Calculated properties

When Rh5 Zn1 Zr6 (space group Immm) is calculated with r²SCAN, the bare plasma frequency ω<sub>pl</sub> is 3.30 eV, the rms band velocity at the Fermi level is 3.39 ×10⁵ m/s, the ρ<sub>0λ</sub> product is 16.3 ×10⁻¹⁶ Ω m², the min. plasma freq. is 2.71 eV, the maximum plasma energy ħω_p is 3.65 eV and the figure of merit ρλ along the optimal transport axis is 13.2 ×10⁻¹⁶ Ω m².

We ran r²SCAN on As2 K2 Ti1 (space group Ibam) (elements: metals) and found that its lowest antisite pair formation energy is 3.35 eV.

We ran r²SCAN on Mg1 N4 W1 Zn2 (space group I-42m) and found that its incompressibility is 151 GPa.

When S3 Sn1 Sr1 (space group Cmcm) is calculated with r²SCAN shifted to the HSE06 gap, the calculated E<sub>onset</sub> − E<sub>g</sub> is 0.34 eV, the photon energy at which the direct absorption coefficient reaches 10 μm⁻¹ is 2.52 eV, the optical absorption coefficient for vertical transitions at a wavelength of 589 nm is 3.9 per μm and the photovoltaic efficiency limit of a 0.5 μm film from direct optical transitions is 24.3 %.

When a neutral Y vacancy in YB<sub>12</sub> (yttrium dodecaboride) (space group Fm-3m) (Y-rich) is calculated with r²SCAN, the unrelaxed defect formation energy is 6.33 eV.

When holes in wurtzite GeSi (space group P63mc) is calculated with HSE06 with spin–orbit coupling, the maximum power factor divided by relaxation time at 300 K is 4.0 ×10¹⁰ W/(m K² s), the maximum power factor divided by relaxation time at 600 K is 13 ×10¹⁰ W/(m K² s) and the maximum power factor divided by relaxation time at 900 K is 27 ×10¹⁰ W/(m K² s).

We ran r²SCAN on Ca1 Ga2 Ni3 (space group P6/mmm) and found that its worst-axis ρ<sub>0λ</sub> is 40.5 ×10⁻¹⁶ Ω m².

We ran r²SCAN+U on Ce1 O6 Pt1 Ra2 (space group P6<sub>3</sub>/mmc) and found that its density is 9.02 g/cm^3 and its energy above the convex hull of competing phases is 20 meV/atom.